We ran r2SCAN on RbKGaF₅ (#47) and found that its lowest optical-branch frequency at the BZ center (negative for an imaginary mode) is 65.21 cm^-1, its average electronic part of the relative permittivity is 1.906 and its zero-frequency electronic refractive index (directional average) is 1.381.
When C₇H₇BF₃KO (#29) is calculated with r2SCAN+rVV10, the electron band mass is 4.30 mₑ.